compound; space group; method; result
Ra2Cu2NpS5; C2/m; r²SCAN; "b-axis electron effective mass 3.0 m_0; electron mass 19° off the ab-plane normal 21 m_0"
FrAuS; Cmcm; r2SCAN+rVV10; "conduction-band effective mass along c 0.28 m_0; b-axis electron effective mass 0.44 m_0; electron effective mass along a 1.2 m_0"
GdCd4O(BO3)3; Cm; r²SCAN; "b-axis electron effective mass 0.38 m_0; effective electron mass at 14° to the a* axis 0.39 m_0; electron effective mass at 14° from the c axis 0.45 m_0"
AuNp(PO4)2; P-1; r²SCAN; "effective electron mass at 12° to the a* axis 6.2 m_0; electron effective mass m_e* (10° off the b-axis) 11 m_0"
RbTlOsCl6; C2; r2SCAN+rVV10; "effective electron mass at 4° to the a direction 34 m_0; b-axis electron effective mass 36 m_0"
PbPtTeO6; P-31c; r²SCAN; "in-plane (ab) electron effective mass 1.7 m_0; conduction-band effective mass along c 1.5 m_0"
MnTaNbO6; P4_2nm; r2SCAN+U; "in-plane (ab) electron effective mass 2.8 m_0; conduction-band effective mass along c 1.1 m_0"
MgHfN2; Pnma; r²SCAN; "b-axis electron effective mass 0.35 m_0; electron effective mass along a 0.77 m_0; conduction-band effective mass along c 1.0 m_0"
Tl2CdGeTe4; I-42m; r2SCAN+rVV10; "in-plane (ab) electron effective mass 0.24 m_0; conduction-band effective mass along c 0.23 m_0"
Ba4SnS5; I4; r2SCAN+rVV10; "in-plane (ab) electron effective mass 0.39 m_0; conduction-band effective mass along c 1.0 m_0"
Cs2PaPu2Se6; C2/m; r2SCAN+rVV10; "electron effective mass along a 13 m_0; b-axis electron effective mass 19 m_0"
C12H14N2O2S2; P-1; r2SCAN+rVV10; "effective mass of electrons at an angle of 6° to [111] 5.4 m_0; effective mass of electrons at an angle of 5° to [1−10] 37 m_0"
Tl2PbBr2F2; I4/mmm; r2SCAN+rVV10; "in-plane (ab) electron effective mass 0.86 m_0; conduction-band effective mass along c 0.38 m_0"
rutile FeF2; P42/mnm; r2SCAN+U; "in-plane (ab) electron effective mass 0.56 m_0; conduction-band effective mass along c 0.48 m_0"
C6H12ClNO2; P2_1; r2SCAN+rVV10; "b-axis electron effective mass 5.4 m_0; effective electron mass at 5° to the a direction 14 m_0"
Rb2Na2P2Se6; C2/m; r2SCAN+rVV10; "b-axis electron effective mass 0.61 m_0; effective electron mass at 3° to the a* axis 0.62 m_0; electron effective mass at 3° from the c axis 2.5 m_0"